Simulation summary

Task: estimate the PET-OMat-S+D3(BJ) (machine-learned potential) result for ordered Mg₀.₅Zn₀.₅S₀.₅Se₀.₅ (space group R3m) ((101̄0) in-plane biaxial strain of -0.8%).
Answer: V/N 22.3 Å^3/atom

Q: What does DFT (r2SCAN) give for the (201) surface plane of GaIn₃Pd₃Rh (space group P4/nmm)?
A: The surface formation energy is 0.96 J m⁻².